1. HfTi5N6 (C2/m, No. 12): r2SCAN wavelength of the reflectance dip 420 nm, reflectivity at the dip 9 %
2. Sc8P3Te3S (R-3m, No. 166): r2SCAN Te 5p orbital occupancy per atom 4.7, centroid of the occupied Te 5p PDOS (E_F = 0) -3.98 eV, S 3p orbital occupancy per atom 4.8, centroid of the occupied S 3p PDOS (E_F = 0) -5.40 eV
3. La3Ni2Rh2Ge4 (Immm, No. 71): r2SCAN average volume per atom 19.9 Å³/atom
4. Pm-3m NdHg(100) on P4/nmm ThOTe(001): r2SCAN+rVV10 shortest nearest-neighbour distance across the interface 3.14 Å, interface dipole Δ -1.29 eV
5. SiTe2(01-11)/AlGaN2(100) [wurtzite (11-20)]: r2SCAN+rVV10 (remark: this method failed a lab check: work of separation) work of separation W_sep 1.29 J/m^2
6. Co7NiSi16 (Fm-3m, No. 225), (110) facet, spin-unpolarized: PBEsol E_surf 1.96 J/m^2
7. Mg4Ag2Zn (R-3m, No. 166): r2SCAN ħω_p (intraband, unscreened) 6.74 eV, lowest principal unscreened plasma frequency 6.32 eV, lowest plasmon energy 9.61 eV, localized surface plasmon resonance quality factor −ε_1/ε_2 at 633 nm 0.66, fraction of incident sunlight absorbed by an opaque specimen 20 %, T_vis of a 10 nm film 18 %
8. Ta4W3Cr (P4/mmm, No. 123): r2SCAN optical dielectric constant (real part, 633 nm) -0.91, imaginary permittivity ε″ at 633 nm 17